Calculated properties

Calculations on LiAuC2 [P-6m2] with r2SCAN yield a ν_NQR(⁷Li) of 0.097 MHz and a lithium-7 quadrupolar coupling of 0.194 MHz.